DFT results

Ga3P2As [Imm2, orthorhombic] | PET-OMAD-S (machine-learned potential) | volume of the conventional unit cell 251.0 Å³ | number of atoms in the cell 12
NiCO3 [R-3c] | PBEsol | volume of the conventional unit cell (hexagonal axes, Z = 6) 262.2 Å³
Bi8O8TeSe3 [C2/m] | SevenNet-l3i5 (machine-learned potential) | unit cell volume 779.9 Å³ | number of formula units Z 2
B2 LuZn [Pm-3m] | PET-OMAD-S (machine-learned potential) | unit cell volume (Z = 1) 40.20 Å³
Cd3Cu [Pmm2, orthorhombic] | HSE06 | cell volume (Z = 1) 75.99 Å³
InGaPSb [Pm, monoclinic] | PBE | unit cell volume (8 atoms) 225.2 Å³
AgCuAl2 [Fm-3m, cubic] | PBE | unit cell volume 243.7 Å³ | number of formula units Z 4
akimotoite (MgSiO3) [R-3, rhombohedral] | rev-vdW-DF2 | volume of the unit cell (hexagonal axes) 268.2 Å³ | number of formula units Z 6
LiAg2AuTe2 [I4122, tetragonal] | r²SCAN+rVV10 | cell volume 1107 Å³ | number of formula units Z 8
Cu3As [Pm-3m, cubic] | PBEsol | unit-cell volume 91.41 Å³ | number of atoms in the cell 4
Ti2N2O [Cmc21, orthorhombic] | MACE-MPA-0 (machine-learned potential) | conventional cell volume (Z = 4) 337.1 Å³
Lu2MnGa8 [P4/mmm, tetragonal] | PBE | conventional cell volume (11 atoms) 199.4 Å³ | volume per atom 18.13 Å³
CaMgMnO4 [Fmm2] | PBEsol | unit cell volume 301.2 Å³ | number of atoms in the cell 28 | volume per atom 10.76 Å³
CaPd7 [Fm-3m, cubic] | HSE12 | unit cell volume 507.1 Å³ | number of formula units Z 4 | volume per atom 15.85 Å³
rock-salt SnAs [Fm-3m, cubic] | PBEsol | conventional cell volume 186.4 Å³ | number of atoms in the cell 8 | volume per atom 23.30 Å³
Ra3TiS5 [I4/mcm, tetragonal] | r²SCAN+rVV10 | cell volume (Z = 4) 1053 Å³
Ca2RhH7 [Imm2, orthorhombic] | r2SCAN | unit cell volume 246.8 Å³ | number of atoms in the cell 20 | volume per atom 12.34 Å³
Mg3Ag2S4 [P-43m, cubic] | PET-OMat-S (machine-learned potential) | unit cell volume 204.4 Å³ | number of formula units Z 1
Mg3HfTi2Pt6 [Cmmm, orthorhombic] | MACE-MPA-0 (machine-learned potential) (remark: doubtful: it relaxed to a cell whose proportions differ from the given one's by over 8%) | unit-cell volume (Z = 2) 393.0 Å³
Co6Al2BC [R-3m, rhombohedral] | PBEsol | unit-cell volume (hexagonal axes) 608.4 Å³ | number of atoms in the cell 60 | volume per atom 10.14 Å³
KLaTi2O6 [C2/m] | LDA | unit cell volume 325.1 Å³ | number of formula units Z 2 | volume per atom 16.25 Å³
ZrTi3Si2Ge2 [Pm, monoclinic] | CHGNet 0.3.0 (machine-learned potential) | cell volume (8 atoms) 130.0 Å³ | volume per atom 16.25 Å³
Sn2BiTaO6 [Pmm2, orthorhombic] | rev-vdW-DF2 | cell volume V (10 atoms) 165.7 Å³ | volume per atom 16.57 Å³
TiFeNi2 [P4/mmm, tetragonal] | r2SCAN | volume of the conventional unit cell (4 atoms) 47.04 Å³